First-principles data

r2SCAN+rVV10 with HSE06 band edges run on wurtzite-stannite SnHgAg2Se4, V_Hg center finished: number of unpaired electrons (q = 0) = 0.00, number of unpaired electrons (q = -1) = 1, number of unpaired electrons (q = -2) = 0.00
r²SCAN run on Ti3P (space group I-4), (121) surface finished: surface energy = 2.3 J/m²
HSE run on In4Bi3S10 (space group P-1), Se_S center, 2i Wyckoff site with reduced coordinates (0.37, 0.52, 0.9) finished: trap level Et − Ev (0/2+) = 0.64 eV, trap depth Ec − Et (0/2+) = 0.94 eV
r²SCAN run on Mo4GaSnC2 (space group P-6m2) finished: Fermi-level density of states g(EF) in the presence of SOC = 0.59 per eV per atom
r²SCAN run on AuPt4Se8 (space group F-43m) finished: CIE 1976 lightness = 72, a* = -4, CIELAB yellow-blue coordinate b* = -4, CIELAB chroma C* = 5
r2SCAN+rVV10 shifted to the HSE06 gap run on IrTlCs2Cl6 (space group Fm-3m) finished: direct-transition absorption onset at α = 10 × 10⁴ cm⁻¹ = 4.08 eV, direct contribution to the absorption coefficient at 589 nm = 0.00 per μm, ideal solar cell efficiency for a 0.5 μm thick absorber with direct absorption only = 1.7 %
r²SCAN run on Magnéli phase V8O15 (001) surface, terminated by O over V2O, O, O and O finished: O surface-atom displacement along the outward normal, referenced to the slab center = 0.18 Å
r²SCAN run on Sr2RbAsI2 (space group P-3m1) finished: calculated density = 4.10 g/cc, decomposition energy (negative if stable) = 19 meV/atom, E_coh = 3.31 eV atom⁻¹